DFT results

gamma-Ca$_2$SiO$_4$, substitutional P on the Si site (P$_{\mathrm{Si}}$); DD-RSH-CAM; transition level above valence band (+1/-1): 6.96 eV; transition level below conduction band (+1/-1): 1.22 eV
Ca2 O4 Ti1 (Pnma, #62); DFT-r2SCAN; rms displacement along one axis at 0 K (Ca): 0.048 Å; rms displacement along one axis at 0 K (Ti): 0.040 Å; rms displacement along one axis at 0 K (O): 0.058 Å